| formula | space group | system | method | remark | result |
|---|---|---|---|---|---|
| orthorhombic CaAgGa4 | Cmcm | - | r2SCAN | - | width of the hyperbolic region 0.00 eV; average interband ε₂ between 800 and 2500 nm 74 |
| cubic TiW2Mn(110) surface | F-43m | 6.5 Å slab | PBEsol+SOC | - | magnetization M 0.29 Bohr magnetons per atom |
| TiV3O8 | Pm | Cr substituting for V (site 1 of 3), 1 in 6 | r2SCAN | - | lattice parameter a 5.363 Å; cell parameter along the b axis 3.637 Å; c 8.932 Å; ⟨d⟩ from the doped site to its 5 NNs 1.892 Å; ΔV_atom/V_atom -7.371 % |
| tetragonal BaCu2SnGe | P4/nmm | - | r2SCAN | - | DOS(E_F) 0.48 per eV per atom |
| orthorhombic Y6Bi5Te7 | Pmm2 | - | r²SCAN+rVV10 | - | bulk modulus 62 GPa |
| monoclinic Sn2Nb2O7 | C2/m | Ga dopant on a Sn site (Ga_Sn), 12.5% Ga substitution | PBEsol | doubtful: it relaxed to a cell whose proportions differ from the given one's by over 8% | cell spin magnetic moment 1 μ_B; maximum local spin moment 0.176 μ_B |
| trigonal TlMnTeO6 | P312 | - | r2SCAN | - | m(Tl) -0.16 μ_B; m(Mn) 2.38 μ_B |
| lakargiite (calcium zirconate) | - | Cl dopant on an O site (Cl_O), 4c (0.46, 0.25, 0.61) | r²SCAN with HSE06 band edges | further charges may be stable | PL band width W(300 K) for hole capture by the 0 state 0.61 eV |
| CsMnScCl6 | P312 | - | r²SCAN+U+rVV10 | - | heat of formation -2.15 eV/atom |
| Co2Ni5Cu | Immm | - | r2SCAN | - | average interband ε₂ between 800 and 2500 nm 49 |
| Cmcm AgCuS(110) on P4/nmm BiOBr(001), fit 2 | - | - | r²SCAN+rVV10 with HSE06 band edges | - | VBO (AgCuS − BiOBr) 2.83 eV; CBO (AgCuS − BiOBr) 1.16 eV |
| KInI2 | Pnma | - | r²SCAN with independent particles and HSE06's gap, at long wavelengths | - | zero-frequency birefringence at the independent-particle level 0.708; index of refraction n(λ → ∞) at the independent-particle level 2.36 |
| Ag2PdGaF6 | P-1 | - | r2SCAN | - | heat of formation -1.81 eV/atom |
| ZnMoTeO6 | P21212 | F on O's site, site 4c at 0.22 0.67 0.11 | r²SCAN+rVV10 with HSE06 band edges | - | (+/0) CTL above the VBM 3.32 eV; (+/0) CTL below the CBM 0.81 eV; (0/-) CTL above the VBM 3.35 eV; (0/-) CTL below the CBM 0.78 eV |
| Sr2NI | R-3m | - | r²SCAN+rVV10 | - | heat of formation -1.35 eV/atom |
| tetragonal Ti2Rh5GaB2 | P4/mbm | - | r2SCAN | - | gallium 4p occupation number per atom 2.3; occupied Ga 4p band center relative to the Fermi level -4.22 eV; boron 2p occupation number per atom 2.5; occupied B 2p band center relative to the Fermi level -5.10 eV |
| YTiSb | I4/mmm | - | r2SCAN | - | V_zz(Y) -3.15 ×10²¹ V/m²; Y quadrupolar asymmetry parameter η_Q 0.20; V_zz(Ti) -2.88 ×10²¹ V/m²; Ti quadrupolar asymmetry parameter η_Q 0.20; Ti quadrupolar coupling constant C_Q (absolute value) 17.2 MHz; frequency of the uppermost Ti NQR line 3.67 MHz |
| antiperovskite Ni3PdN | - | - | r2SCAN | - | unscreened plasma frequency 4.41 eV; root mean square (RMS) electron velocity on the Fermi surface 2.58 ×10⁵ m/s; figure of merit ρ_0λ 7.87 ×10⁻¹⁶ Ω m²; spin polarization P of the electric current 14 % |
| monoclinic Zr2GeS5Te | Cm | - | LDA | - | ΔE_mix vs. P31m Ge3S5Te and P31m Zr3S5Te 58.72 meV per atom |
| interface of AlGaAs (Al content 12.5%) with GaAsSb (Sb content 6.25%), (001) orientation, at the in-plane lattice constant of GaAs0.9375Sb0.0625 | - | - | HSE06 + spin-orbit coupling | - | CBO (GaAs0.9375Sb0.0625 − Al0.125Ga0.875As) -0.120 eV; VBO (Al0.125Ga0.875As − GaAs0.9375Sb0.0625) -0.147 eV; calculated band gap E_g of Al0.125Ga0.875As 1.374 eV; calculated band gap E_g of GaAs0.9375Sb0.0625 1.107 eV |
| trigonal Sc2Zn2O5 | P-3m1 | - | r²SCAN+rVV10 | - | directional harmonic mean hole mass ⟨1/m_h*⟩⁻¹ 1.306 m0 |
| FeBe2Si3 | I4cm | - | r2SCAN | - | heat of formation -0.03 eV/atom |
| cubic HfCu3S4 | P-43m | - | r2SCAN | - | lowest zone-centre optic mode frequency (negative when imaginary) 73.52 1/cm |
| tetragonal BaAg8As4 | I4/m | - | r2SCAN | - | ⟨q_Bader⟩(Ba) 1.43 e; ⟨q_Bader⟩(Ag) 0.10 e; ⟨q_Bader⟩(As) -0.57 e |